Calculated properties

With HSEsol, we obtain for InSn2Cl5 [P21/c] a unit cell volume (32 atoms) of 883.8 Å³.
Calculations on Nb3AsTe3 [P63/m, No. 176] with r2SCAN+rVV10 yield a unit cell volume of 336.3 Å³, a number of atoms in the cell of 14 and a volume per atom of 24.02 Å³.
With PET-OMat-S (machine-learned potential), we obtain for CuCrAsBr [R3m, No. 160] a unit cell volume (hexagonal axes) of 248.0 Å³, a number of atoms in the cell of 12 and a volume per atom of 20.67 Å³.
Calculations on the Mg-Al compound Mg6Al7 [R-3m, No. 166] with r2SCAN yield a unit cell volume (hexagonal axes) of 743.7 Å³ and a number of atoms in the cell of 39.